- CoPdPt2 (P4/mmm): PBEsol+DMFT electronic specific-heat coefficient γ 51.44 mJ/(mol K²)
- GdPdSn2 (P4/nmm): PBEsol+DMFT electronic specific-heat coefficient γ 4.620 mJ/(mol K²)
- Ru2WZn (Fm-3m), 10 GPa: PBEsol+DMFT electronic specific-heat coefficient γ 1.388 mJ/(mol K²)
- Al2HfN2V (Amm2): PBEsol+DMFT electronic specific-heat coefficient γ 10.440 mJ/(mol K²)